{"compound": "tetragonal Ca2GaSn2", "space_group": "P4/mbm", "method": "r²SCAN", "average Bader charge of Ca [e]": 1.35, "average Bader charge of Ga [e]": -0.51, "average Bader charge of Sn [e]": -1.09}
{"compound": "RuPt2Au", "space_group": "R-3m", "method": "r²SCAN", "density of states at the Fermi level with spin-orbit coupling [per eV per atom]": 1.02}